DFT results

r2SCAN run on PdPt5 (P4/mmm) finished: mean atomic volume = 15.2 Å^3/atom
r2SCAN run on Ni₃AlSn (P2/m) finished: mean atomic volume = 13.3 Å^3/atom
r2SCAN+rVV10 run on PbPtBr₆ (C2/c) finished: mean atomic volume = 29.6 Å^3/atom
GFN1-xTB (tight binding) run on Ge₃C (R3m) finished: mean atomic volume = 18.6 Å^3/atom
r2SCAN run on FeIr₂Al₃ (P4/mmm) finished: mean atomic volume = 12.8 Å^3/atom
vdW-DF3-opt1 run on MgCd₄STe₄ (I4̄m2) finished: mean atomic volume = 32.3 Å^3/atom
MS2 run on Ga₃Al₂BAs₆ (P3m1), +0.8% isotropic strain within the (0001) plane finished: mean atomic volume = 21.7 Å^3/atom
PBEsol run on Sr2SiGeN4 (I-4) finished: mean atomic volume = 13.6 Å^3/atom